First-principles data

1. KH<sub>3</sub>P<sub>2</sub>O<sub>6</sub> (space group P2<sub>1</sub>/c): r2SCAN meta-GGA K/G 2.27, longitudinal speed of sound 4.33 km/s, shear sound velocity 2.28 km/s, Debye velocity 2.55 km/s, Debye temperature 325 K, κ<sub>min</sub> 0.91 W m-1 K-1
2. Pb<sub>4</sub>GeSn<sub>3</sub> (space group Cm): r2SCAN meta-GGA avg. NN distance at the Pb site (4 neighbors) 2.913 Å
3. Mn<sub>6</sub>FeCo (space group P4/mmm): r2SCAN meta-GGA density ρ 7.24 g cm⁻³
4. Y<sub>2</sub>Zr<sub>4</sub>O<sub>11</sub> (space group Cc): r2SCAN meta-GGA V/N 12 A^3/atom
5. Pd<sub>2</sub>Te<sub>3</sub> (space group P-3m1), (10-10) slab, terminated by 3 Te, with 4 Pd beneath: r2SCAN+rVV10 isotropic part of the surface stress tensor (positive for tension) 2.2 N/m
6. PbS3 (space group P21/m), electrons: r2SCAN with spin–orbit coupling (remark: The undoped crystal's own electrons and holes change the coefficient by 10 μV/K or more up to 10¹⁸ per cm³ at 600 K and up to 10¹⁹ at 900 K, and the second set's often at heavier doping and lower temperature too. Those values hang on the gap, and on giving electrons and holes the same relaxation time. r2SCAN usually makes a gap too narrow. HSE06 gives these bands a gap of 0.60 eV) largest ratio of power factor to scattering time at 300 K 5.3 ×10¹⁰ W/(m K² s), largest ratio of power factor to scattering time at 600 K 14 ×10¹⁰ W/(m K² s), largest ratio of power factor to scattering time at 900 K 22 ×10¹⁰ W/(m K² s)
7. HZO (space group Pc), Y–Y defect pair (Y<sub>Hf</sub>–Y<sub>Zr</sub>), ordered alloy structure: PBE0 (remark: the host may rearrange around Y_Hf–Y_Zr(+1); the host may rearrange around Y_Hf(+1)) binding energy (Y<sub>Hf</sub> (q = +1) + Y<sub>Zr</sub> (q = 0) ⇌ (Y<sub>Hf</sub>–Y<sub>Zr</sub>) (q = +1), energy cost of separating the pair) 0.62 eV
8. Zr<sub>5</sub>Ge<sub>2</sub>As<sub>2</sub> (space group Cmce): r2SCAN meta-GGA interband contribution to ε<sub>2</sub> at 3 eV 12, interband contribution to ε<sub>2</sub> at 5 eV 11